Computed values

tetragonal BeCdO₂ [I4̄2d, no. 122] by r²SCAN → elastic constant C33 144.7 GPa, elastic constant C44 93.40 GPa, Poisson's ratio (Hill average) 0.324, longitudinal speed of sound in a polycrystal 6.159 km/s, transverse speed of sound in a polycrystal 3.141 km/s, elastic Debye temperature 479.3 K
monoclinic MnCo₆ [C2/m, no. 12] by MEAM (force field) → shear modulus (Hill average) 78.62 GPa, Young's modulus (Hill average) 207.4 GPa, Poisson's ratio (Hill average) 0.319, longitudinal speed of sound in a polycrystal 5.829 km/s, transverse speed of sound in a polycrystal 3.006 km/s, elastic Debye temperature 448.7 K
1T-Nb2CS2 [P-3m1] by r²SCAN+rVV10 → permittivity at 633 nm (ε1) 9.8, permittivity at 633 nm (ε2) 5.4
Pd2AuGa2 [P4/mbm], Cd substituting for Au, 1 in 6 by r²SCAN (remark: doubtful) → density of states within about 0.4 eV of the Fermi level 0.255 states/eV per atom